Computed values

Compound, Space group, Method, Result
AsBi3P2, "Cm, No. 8", rVV10, cell volume (Z = 2) 353.7 Å³
Sc5Pd9Si7, "P-6, No. 174", r²SCAN, cell volume 333.9 Å³; number of formula units Z 1
Ti3PdC, "C2/m, No. 12", r²SCAN, cell volume 281.8 Å³; number of formula units Z 4
La2Cu2I, "P-6m2, No. 187", PBEsol, cell volume 130.7 Å³; number of formula units Z 1
Pt2Al3, "P-3m1, No. 164", MACE-MPA-0 (machine-learned potential), cell volume (Z = 1) 80.80 Å³; volume per atom 16.16 Å³
CoPtCu6, "P-6m2, No. 187", r²SCAN, cell volume 96.60 Å³; number of formula units Z 1
InSb31O48, P1, r²SCANh, cell volume 1362 Å³; number of atoms in the cell 80
B2AlSb3, "Imm2, No. 44", PBEsol, cell volume (12 atoms) 255.8 Å³
MnSbO, "P4/nmm, No. 129", r²SCAN+rVV10, cell volume 116.3 Å³; number of atoms in the cell 6
LaCoInO5, "P2_1/c, No. 14", r²SCAN+U, cell volume 440.0 Å³; number of atoms in the cell 32
LuInO3, "Ibca, No. 73", HSE06, cell volume (80 atoms) 1086 Å³; volume per atom 13.58 Å³
K2PbPBr, "Cmmm, No. 65", PET-OMAD-S (machine-learned potential), cell volume 342.5 Å³; number of atoms in the cell 10; volume per atom 34.25 Å³